Formula; Symmetry; Theory; Result
LiCu3Bi8Te2; R3m; r²SCAN+rVV10; cell volume (hexagonal axes, 42 atoms) 1210 Å³
NbVCN; No. 156; SevenNet-l3i5 (machine-learned potential); cell volume (4 atoms) 40.72 Å³
MnBa2As2O8; No. 12; PBE+U; cell volume (26 atoms) 477.4 Å³
W3TaTi; No. 42; MACE-MPA-0 (machine-learned potential); "cell volume 330.4 Å³; number of atoms in the cell 20"
FeNbO4; F222; DFT (r2SCAN); "cell volume 295.0 Å³; number of formula units Z 4; volume per atom 12.29 Å³"
TaReS3Te; P3m1; PBE+D3(BJ); cell volume (Z = 1) 118.5 Å³
NbTiSi4; No. 22; PET-MAD-S 1.6 (machine-learned potential); cell volume (Z = 4) 341.0 Å³
C15 Al2Ca; -; AM05; cell volume (24 atoms) 498.2 Å³